DFT results

C1 Nb2 O7 [P-1]; r2SCAN; net spin moment: 0.00 μ_B/atom
Co5 Mo3 [P4/mmm]; PBEsol (remark: not the ground state; doubtful: the run may have ended in a false, metastable or unconverged electronic or spin state); net spin moment: 0.10 μ_B/atom
Al1 Nb3 O6 [P-62m]; r2SCAN; net spin moment: 0.00 μ_B/atom
NaCuMnSe2 [Cm], +0.8% biaxial strain in the (001) plane; r2SCAN; net spin moment: 0.00 μ_B/atom
SrPu2S4 [Cmcm]; r²SCAN+rVV10; net spin moment: 0.00 μ_B/atom
Rb3MoO4 [Pmn21]; r²SCAN+U+rVV10; net spin moment: 0.00 μ_B/atom
C1 Co1 Lu1 [P42/mmc]; r2SCAN; net spin moment: 0.37 μ_B/atom
Mn1 Rh2 Zn6 [C2/m]; r2SCAN; net spin moment: 0.00 μ_B/atom
Ba3 Bi2 Fe1 O9 [P-3m1], under an applied pressure of 3 GPa; HSE06; net spin moment: 0.31 μ_B/atom
NbV2Al4 [I4/mmm]; r2SCAN; net spin moment: 0.00 μ_B/atom
Ag3 Co2 Cu3 [Amm2], +1.5% [010]/[001] shear strain; PBEsol; net spin moment: 0.39 μ_B/atom
Sr3Ti2TaO9 [P-3m1]; r²SCAN+U; net spin moment: 0.00 μ_B/atom
Ca2 Mg1 O3 [P-3m1]; r2SCAN; net spin moment: 0.00 μ_B/atom
calcium yttrium oxoborate [Cm]; r²SCAN+rVV10; net spin moment: 0.00 μ_B/atom
Sc3Zr2In4 [C2/m]; r2SCAN; net spin moment: 0.00 μ_B/atom
CsAg [Fm-3m]; r2SCAN; net spin moment: 0.00 μ_B/atom